First-principles data

Within PET-OMAD-S (machine-learned potential), NbTiAlC (P63mc) is found to have a cell volume V of 111.3 Å³, a number of atoms in the cell of 8 and a volume per atom of 13.91 Å³.
Within r2SCAN+rVV10, monoclinic Cd2Pb2AsP2Sb (C2) is found to have a unit cell volume of 471.6 Å³ and a number of formula units Z of 2.
Within HSE06 hybrid DFT, hexagonal KZnSb (P-6m2) is found to have a unit cell volume (3 atoms) of 96.54 Å³.
monoclinic RhCoCu4Al6 (P2/m) was studied in DFT-LDA, where its unit-cell volume equals 156.9 Å³ and its number of formula units Z equals 1.
monoclinic Ge6SSeTe4 (Cm) was studied in GGA-PBEsol, where its cell volume V equals 665.0 Å³ and its number of atoms in the cell equals 24.
Within SCAN, tetragonal TiCoAl5 (P4/mmm) is found to have a volume of the conventional unit cell (7 atoms) of 104.5 Å³ and a volume per atom of 14.92 Å³.
triclinic Li2InGaSSe3 (P1) was studied in GGA-PBEsol, where its cell volume V equals 189.9 Å³ and its number of formula units Z equals 1.
ZrVS3Se (P3m1) was studied in rVV10, where its cell volume V (Z = 1) equals 128.4 Å³.
Within r2SCAN+rVV10, tetragonal Li3Ba2GaBi4 (P-4m2) is found to have a cell volume V (Z = 1) of 282.0 Å³.
Within r2SCAN meta-GGA, arsenopyrite-type RhP2 (P21/c) is found to have a unit cell volume of 181.0 Å³ and a number of atoms in the cell of 12.
tetragonal MgInSn2 (P4/mmm) was studied in r2SCAN meta-GGA, where its conventional cell volume equals 100.4 Å³, its number of atoms in the cell equals 4 and its volume per atom equals 25.09 Å³.
Within r2SCAN meta-GGA, rhombohedral RbScSe2 (R-3m) is found to have a unit cell volume (hexagonal axes) of 331.1 Å³ and a number of formula units Z of 3.
orthorhombic scandium disilicide (Cmcm) was studied in SG4, where its unit cell volume equals 193.4 Å³ and its number of formula units Z equals 4.
tetragonal In2GaP2Sb (I4mm) was studied in PET-OMat-S (machine-learned potential), where its conventional cell volume (Z = 2) equals 274.1 Å³.
rhombohedral Li4Bi4Cu2S9 (R-3m) was studied in r2SCAN+D4, where its volume of the unit cell (hexagonal axes) equals 1172 Å³, its number of formula units Z equals 3 and its volume per atom equals 20.57 Å³.
orthorhombic W3MoRu2 (Amm2) was studied in SCAN, where its volume of the unit cell equals 180.0 Å³ and its number of atoms in the cell equals 12.
Within r2SCAN meta-GGA, Nb2C (P42/mnm) is found to have a conventional cell volume of 85.57 Å³ and a number of atoms in the cell of 6.
hexagonal Mg7Ga (P-6m2) was studied in r2SCAN meta-GGA, where its cell volume equals 170.2 Å³, its number of formula units Z equals 1 and its volume per atom equals 21.28 Å³.
Within EAM (force field), orthorhombic ruthenium (Fmm2) is found to have a unit cell volume of 160.9 Å³, a number of atoms in the cell of 12 and a volume per atom of 13.41 Å³.
Within rev-vdW-DF2, GePbCSn (R3m) is found to have a cell volume (hexagonal axes, 12 atoms) of 290.7 Å³.
chalcopyrite silver thiogallate was studied in PET-OMat-S (machine-learned potential), where its cell volume V equals 353.7 Å³ and its number of formula units Z equals 4.
cubic Mn3CuC (Pm-3m) was studied in r2SCAN meta-GGA, where its cell volume equals 61.60 Å³ and its number of formula units Z equals 1.
Within PET-OMat-S+D3(BJ) (machine-learned potential), rhombohedral In4P3As (R3m) is found to have a volume of the conventional unit cell (hexagonal axes) of 631.1 Å³, a number of atoms in the cell of 24 and a volume per atom of 26.29 Å³.
Within r2SCAN+U, triclinic V5O11 (P-1) is found to have a cell volume of 203.0 Å³ and a number of atoms in the cell of 16.
rhombohedral arsenic triiodide (R-3) was studied in r2SCAN+rVV10, where its cell volume V (hexagonal axes) equals 909.0 Å³ and its number of formula units Z equals 6.
rhombohedral Mn2NiCuSb2 (R3m) was studied in GGA-PBE, where its unit cell volume (hexagonal axes, 18 atoms) equals 325.6 Å³.
Within r2SCAN meta-GGA, monoclinic AlIn3Ga4P6Sb2 (Pm) is found to have a unit-cell volume (16 atoms) of 389.9 Å³.
trigonal Ga3NPSb (P3m1) was studied in GGA-PBEsol, where its cell volume (6 atoms) equals 117.2 Å³.
Within HSE06 hybrid DFT, Zr3PtC (Cmcm) is found to have a conventional cell volume (Z = 4) of 350.8 Å³.
monoclinic Al5N3As2 (C2) was studied in HSE06 hybrid DFT, where its cell volume V equals 284.7 Å³, its number of atoms in the cell equals 20 and its volume per atom equals 14.23 Å³.
4H-silver was studied in GGA-PBE, where its unit cell volume equals 72.47 Å³, its number of atoms in the cell equals 4 and its volume per atom equals 18.12 Å³.
monoclinic Sc3AlN4 (P2_1/m) was studied in r2SCAN meta-GGA, where its unit-cell volume equals 171.0 Å³ and its number of formula units Z equals 2.